Computed values

chalcopyrite BeGeP2 | r2SCAN, of the electrons alone, at long wavelengths | birefringence δ 0.009 | optical refractive index 3.094
ZnS (space group R3m) | B3LYP, of the electrons alone, at long wavelengths | birefringence δ 0.015 | optical refractive index 2.273; vs measured: ZnS (sphalerite, F-43m): refractive index 2.368 (visible); ZnS (wurtzite, P63mc): size of the birefringence 0.004 (single crystal, at 1400 nm)
ilmenite-type sodium niobate | r2SCAN, of the electrons alone, at long wavelengths | birefringence δ 0.385 | optical refractive index 1.936
CsCdAuTe2 (space group Cccm) | r2SCANh, of the electrons alone, at long wavelengths | birefringence δ 0.296 | optical refractive index 2.328
Ti7SiO16 (space group R-3) | r2SCANh, of the electrons alone, at long wavelengths | birefringence δ 0.081 | optical refractive index 2.696
GaWN3 (space group Cc) | r2SCANh, of the electrons alone, at long wavelengths | birefringence δ 0.121 | optical refractive index 2.217
tungsten trioxide (space group P21/c) | r2SCAN, of the electrons alone, at long wavelengths | birefringence δ 0.302 | optical refractive index 2.313; vs measured: WO3 (phase not stated): refractive index 2.2 (film, at 500 nm, effective index, CVD at 400 C on Si(111), as-deposited, ellipsometry)
ScAlN2 (space group Pmc21) | r2SCAN, of the electrons alone, at long wavelengths | birefringence δ 0.082 | optical refractive index 2.318
Ge5Si3S16 (space group P1) | r2SCAN, of the electrons alone, at long wavelengths | birefringence δ 0.175 | optical refractive index 2.172
CaB2O4 (space group Pbcn) | r2SCAN, of the electrons alone, at long wavelengths | birefringence δ 0.128 | optical refractive index 1.651